Computed values

- LaNi<sub>2</sub>Rh<sub>3</sub> (space group #191): r²SCAN reflectance (450 nm) 61 %, reflectance (550 nm) 68 %, reflectance (633 nm) 68 %, reflectance (650 nm) 69 %
- Cu2Ga2Al (space group Pmmn): r²SCAN reflectance (450 nm) 71 %, reflectance (550 nm) 68 %, reflectance (633 nm) 67 %, reflectance (650 nm) 67 %
- BaBi<sub>2</sub> (space group #12): r2SCAN+rVV10 reflectance (450 nm) 45 %, reflectance (550 nm) 47 %, reflectance (633 nm) 48 %, reflectance (650 nm) 48 %
- CaLa2Zn4Si4 (space group Immm): r²SCAN reflectance (450 nm) 49 %, reflectance (550 nm) 51 %, reflectance (633 nm) 50 %, reflectance (650 nm) 50 %